First-principles data

Q: What does DFT-HSE06 give for rhombohedral F6 Na3 Tl1 (space group R$\bar{3}$)?
A: The calculated bandgap energy is 5.59 eV.

Q: What does DFT-r2SCAN give for Tm (space group R-3m)?
A: The density of electronic states at ε$_{F}$ is 0.69 per eV per atom.

Q: What does DFT-r2SCAN give for monoclinic As1 S3 Si2 Y6 (space group C2/m)?
A: The bulk resistivity times mean free path along the axis where the product is largest is 39.3 ×10⁻¹⁶ Ω m².

Task: estimate the DFT-r2SCAN result for tetragonal Mg1 Rh1 Sr1 Zn2 (space group P4/mmm).
Answer: shear modulus G 17.7 GPa, Young's modulus of elasticity 48.6 GPa, lateral contraction ratio ν 0.37, ρ 5.01 g cm⁻³, inverse volume compressibility 61.9 GPa and A^U 20

Q: What does DFT-HSE06 give for monoclinic Ca1 Sn4 Te5 (space group C2/m)?
A: The calculated lowest direct bandgap is 0.85 eV and the calculated electronic band gap E$_{g}$ with SOC included is 0.68 eV.

Task: estimate the DFT-r2SCAN result for Cs2TiH4F10 (space group P21/c).
Answer: cesium electric field gradient (V$_{zz}$) 2.46 ×10²¹ V/m², η of the EFG at Cs 0.58, magnitude of e²qQ/h at the Cs site 0.204 MHz, highest Cs NQR frequency 0.042 MHz, titanium electric field gradient (V$_{zz}$) -2.81 ×10²¹ V/m² and η of the EFG at Ti 0.30

Q: What does r²SCAN+U give for a random solid solution of Ga$_{0.5}$Fe$_{1.5}$O$_{3}$ (space group R$\bar{3}$c)?
A: The average nearest-neighbor distance d(Fe–O) is 2.03 Å and the average nearest-neighbor distance d(Ga–O) is 2.01 Å.

Task: estimate the DFT-r2SCAN result for La3Pd2Al4 (space group C2/m).
Answer: palladium electric field gradient (V$_{zz}$) 2.67 ×10²¹ V/m², η of the EFG at Pd 0.25, magnitude of e²qQ/h at the Pd site 42.6 MHz and highest Pd NQR frequency 12.6 MHz

Task: estimate the SOGGA result for tetragonal As2 Ba1 Ni1 V1 (space group I$\bar{4}$m2) (spins up-up-down).
Answer: density of states within about 0.4 eV of the Fermi energy 0.584 states/eV per atom, spin polarisation near the Fermi level 13.14 %, largest single-site spin moment (m$_{max}$) 1.113 Bohr magnetons and energy relative to the ferromagnetically initialized solution 4.588 meV per V atom

Q: What does AM05 give for monoclinic Ni1 Rh1 Ta2 V4 (space group Pm) (remark: doubtful: it includes the strain energy of another functional's geometry)?
A: The E$_{form}$ is -0.19 eV atom⁻¹.

Task: estimate the r²SCAN+rVV10 result for hexagonal N1 Na1 Sn1 (space group P6$_{3}$mc) (at 300 K).
Answer: median speed of heat-carrying phonons along the lowest-κ direction 2.5 km s⁻¹ and median lifetime of heat-carrying phonons along the direction of lowest thermal conductivity 29 ps

Task: estimate the DFT-r2SCAN result for rhombohedral Au4 Ga1 Mg2 Y1 (space group R$\bar{3}$m).
Answer: average Y Bader charge 1.83 e, average Mg Bader charge 1.60 e, average Au Bader charge -1.37 e and average Ga Bader charge 0.47 e

Task: estimate the DFT-HSE06 result for trigonal Cl6 Cs3 Cu2 Na1 (space group P$\bar{3}$m1).
Answer: calculated lowest direct bandgap 3.65 eV and calculated electronic band gap E$_{g}$ with SOC included 3.58 eV

Q: What does r²SCAN with HSE06 band edges give for a vacant Bi site in monoclinic Bi7 O18 Ta3 (space group C2/m) (site 8j at 0.15 0.25 0.34, in the growth that favours it most)?
A: The formation energy in the +1 charge state with the Fermi level at the valence band maximum is 3.01 eV and the formation energy in the -3 charge state with the Fermi level at the valence band maximum is 5.33 eV.

Task: estimate the DFT-r2SCAN result for tetragonal Ga1 Nb1 Ti2 (space group P4/mmm).
Answer: mean imaginary dielectric constant ε₂ due to interband transitions at wavelengths of 800 to 2500 nm 40

Q: What does r²SCAN+U give for monoclinic Mn1 O8 Sn2 Sr2 (space group C2/m)?
A: The phonon free energy at 50 K is 65 meV/atom, the phonon free energy at 100 K is 63 meV/atom, the phonon free energy at 200 K is 54 meV/atom, the phonon free energy at 298 K is 38 meV/atom, the phonon free energy at 600 K is -49 meV/atom and the phonon free energy at 1000 K is -220 meV/atom.

Task: estimate the DFT-r2SCAN result for cubic In1 O1 Sc3 (space group Pm$\bar{3}$m).
Answer: distance between the nearest scandium and oxygen atoms 2.22 Å and distance between the nearest scandium and indium atoms 3.14 Å

Q: What does DFT-r2SCAN give for monoclinic KCu$_{2}$(SO$_{4}$)$_{2}$(OH)·H$_{2}$O (space group Cm)?
A: The E$_{form}$ is -1.35 eV atom⁻¹.

Q: What does r²SCAN shifted to the HSE06 gap give for monoclinic cesium hydrogen sulfate (space group P2$_{1}$/m)?
A: The n (E ∥ b, λ = 589 nm) is 1.54, the RI at 589 nm (vibration direction 49° from a) is 1.54 and the n (λ = 589 nm, E at 37° to c) is 1.60.

Q: What does CHGNet 0.3.0 (machine-learned potential) give for tetragonal Lu1 Sc1 Si1 (space group I4/mmm) (-3% biaxial strain in the (001) plane)?
A: The elastic strain energy is 13.68 meV/atom and the mean in-plane normal stress in the tension-positive convention is -3.523 GPa.

Q: What does r²SCAN+rVV10 give for orthorhombic Au2 Rb2 Te4 Zr1 (space group C222)?
A: The effective hole mass parallel to b is 0.41 m_e, the effective hole mass parallel to a is 1.1 m_e and the hole effective mass along the c axis is 2.7 m_e.

Task: estimate the DFT-r2SCAN result for cubic Al2 Ba3 Pd6 (space group Im$\bar{3}$m).
Answer: Ba 5p orbital occupancy per atom 5.9, barycentre of the filled part of the Ba 5p band referenced to the Fermi energy -13.53 eV, Pd 4d orbital occupancy per atom 9.5, barycentre of the filled part of the Pd 4d band referenced to the Fermi energy -2.86 eV, Al 3p orbital occupancy per atom 2.1 and barycentre of the filled part of the Al 3p band referenced to the Fermi energy -2.87 eV

Q: What does DFT-r2SCAN give for a NbAu$_{2}$ contact to ZnO (000$\bar{1}$)?
A: The interfacial energy is -0.07 J m⁻².

Task: estimate the DFT-r2SCAN result for orthorhombic Al1 Fe1 Ge2 (space group Cmce).
Answer: largest site-resolved magnetic moment 1.90 Bohr magnetons, μ$_{0M}$ 0.00 T, absolute value of the spin polarization at E$_{F}$ 0.00 % and energy by which FM order is favored over the best competing order -34 meV per magnetic atom